{"formula": "C4CaMn4", "sg": "I4/m, No. 87", "xc": "DFT (r2SCAN)", "formation energy per atom [eV/atom]": 0.0}
{"formula": "ordered Sn0.5Ge2.5Pb", "sg": "Cmm2, No. 35", "xc": "DFT (PBEsol)", "frequency of the lowest Γ-point optical mode (negative values denote imaginary frequencies) [cm^-1]": 24.01}
{"formula": "Y3O2NS", "sg": "P63mc", "xc": "DFT (r2SCAN)", "net spin moment [Bohr magnetons per atom]": 0.0}
{"formula": "AlIrSr", "sg": "Pbcm, No. 57", "xc": "DFT (r2SCAN)", "interband imaginary permittivity ε″ at 0.5 eV": 57, "interband imaginary permittivity ε″ at 0.75 eV": 28, "interband imaginary permittivity ε″ at 1 eV": 20, "interband imaginary permittivity ε″ at 1.25 eV": 19, "interband imaginary permittivity ε″ at 1.5 eV": 17, "interband imaginary permittivity ε″ at 2 eV": 19}
{"formula": "GaNTa3", "sg": "Cmcm, No. 63", "xc": "DFT (r2SCAN)", "average interband ε₂ between 800 and 2500 nm": 36}
{"formula": "Cu3GaZn2", "sg": "P3m1, No. 156", "xc": "DFT (r2SCAN)", "volume [Å³ per atom]": 13}
{"formula": "Co3SnTi2", "sg": "P-3m1, No. 164", "xc": "DFT (r2SCAN)", "magnetization [T]": 0.42, "spin polarization P at the Fermi energy [%]": 100}
{"formula": "PdIn2", "sg": "Fm-3m", "case": "(331) surface", "xc": "DFT (r2SCAN)", "surface energy γ [J/m2]": 0.9}
{"formula": "CsCl-type CaHg", "xc": "v2-sregTM", "DOS near E_F (about ±0.2 eV) [states/eV per atom]": 0.572, "⟨v_F⟩ [10⁵ m/s]": 7.879}
{"formula": "interface of InAs with Al0.75Ga0.25As0.5Sb0.5 (substrate: InP(001))", "xc": "HSE06+SOC", "CBO (Al0.75Ga0.25As0.5Sb0.5 relative to InAs) [eV]": 1.17, "VBO (InAs relative to Al0.75Ga0.25As0.5Sb0.5) [eV]": 0.0671, "calculated bandgap of InAs [eV]": 0.319, "calculated bandgap of Al0.75Ga0.25As0.5Sb0.5 [eV]": 1.56}
{"formula": "Sc3BiSeTe5", "sg": "Cm", "case": "-1% biaxial strain in the (100) plane", "xc": "vdW-DF2", "energy relative to the unstrained structure [meV atom⁻¹]": 1.670, "half-trace of the in-plane stress tensor (compression negative) [GPa]": -0.744}
{"formula": "MnSe4Te", "sg": "C2/m, No. 12", "case": "at 600 K", "xc": "r2SCAN+rVV10", "ω at 50% κ_ph accumulation [cm^-1]": 46, "ω at 90% κ_ph accumulation [cm^-1]": 103}
{"formula": "K2AgAs", "sg": "Cmcm", "case": "holes", "xc": "HSE06+SOC", "thermopower at 600 K for a doping level of 1e+18 cm⁻³ [μV K⁻¹]": 754, "thermopower at 600 K for a doping level of 1e+19 cm⁻³ [μV K⁻¹]": 556, "thermopower at 600 K for a doping level of 1e+20 cm⁻³ [μV K⁻¹]": 360, "thermopower at 600 K for a doping level of 1e+21 cm⁻³ [μV K⁻¹]": 177}
{"formula": "CaCu6LaY", "sg": "P6/mmm, No. 191", "xc": "DFT (PBEsol)", "remark": "without LO-TO splitting", "ω_max(Γ) [cm^-1]": 233}
{"formula": "ZnCO3", "sg": "Pnma", "case": "at 600 K", "xc": "DFT (r2SCAN)", "3rd-order/2nd-order force ratio in percent for thermal displacements with classical statistics": 18, "four-phonon percentage of the total scattering rate of heat-carrying phonons": 16, "percentage contribution of tunneling to thermal conductivity": 32}
{"formula": "Be3HgTe4", "sg": "I-42m, No. 121", "case": "(102) face", "xc": "DFT (r2SCAN)", "surface energy γ [J/m2]": 0.3}